- TlAuH2Cl8 (space group P-1): r²SCAN+rVV10 closest H–Cl contact distance 1.34 Å, closest Au–Cl contact distance 2.30 Å, closest Tl–Cl contact distance 2.37 Å
- Nb2Rh3In (space group P4/mmm): r²SCAN closest Nb–Rh contact distance 2.75 Å, closest Rh–In contact distance 2.81 Å
- CrRhBr6 (space group C2): r²SCAN+U+rVV10 closest Rh–Br contact distance 2.49 Å, closest Cr–Br contact distance 2.50 Å
- ScAm3O6 (space group R-3): r²SCAN closest Sc–O contact distance 2.12 Å, closest Am–O contact distance 2.32 Å
- Li2SrPaCl8 (space group Cmmm): r²SCAN+rVV10 closest Li–Cl contact distance 2.38 Å, closest Pa–Cl contact distance 2.60 Å, closest Sr–Cl contact distance 2.79 Å
- C12H9Cl3INO (space group P-1): r²SCAN+rVV10 closest H–N contact distance 1.01 Å, closest H–O contact distance 1.01 Å, closest C–H contact distance 1.08 Å, closest C–O contact distance 1.34 Å, minimum C–C interatomic distance 1.38 Å, closest C–Cl contact distance 1.72 Å
- Sr3AlGe3 (space group C2/m): r²SCAN closest Al–Ge contact distance 2.57 Å, minimum Ge–Ge interatomic distance 2.64 Å, closest Sr–Ge contact distance 3.04 Å
- RhRuO4 (space group P21/c): r²SCAN closest Ru–O contact distance 1.93 Å, closest Rh–O contact distance 1.96 Å
- C11H8Cl2N2OS (space group P-1): r²SCAN+rVV10 closest H–N contact distance 1.04 Å, closest C–H contact distance 1.08 Å, closest C–O contact distance 1.23 Å, closest C–N contact distance 1.31 Å, minimum C–C interatomic distance 1.36 Å, closest C–S contact distance 1.72 Å
- RbKPuO4 (space group Cmcm): r²SCAN+U closest Pu–O contact distance 1.88 Å, closest Rb–O contact distance 2.81 Å, closest K–O contact distance 2.88 Å
- Nb5CuSn3 (space group P63/mcm): r²SCAN closest Nb–Cu contact distance 2.60 Å, minimum Nb–Nb interatomic distance 2.79 Å, closest Nb–Sn contact distance 2.83 Å
- CuMn2O5 (space group Cc): r²SCAN+U closest Mn–O contact distance 1.81 Å, closest Cu–O contact distance 1.89 Å
- K3NiOs2O9 (space group P-3m1): r²SCAN+U closest Os–O contact distance 1.84 Å, closest Ni–O contact distance 2.07 Å, closest K–O contact distance 2.73 Å
- Y3Sc3RhSi2 (space group Amm2): r²SCAN closest Sc–Rh contact distance 2.74 Å, closest Sc–Si contact distance 2.89 Å, closest Y–Rh contact distance 2.97 Å, closest Y–Si contact distance 3.06 Å
- Fr3(B12H12)At (space group R-3m): r²SCAN closest B–H contact distance 1.20 Å, closest Fr–H contact distance 3.29 Å, closest Fr–At contact distance 3.78 Å
- RbZn4AsP2 (space group P4/mmm): r²SCAN closest Zn–P contact distance 2.40 Å, closest Zn–As contact distance 2.63 Å, closest Rb–P contact distance 3.62 Å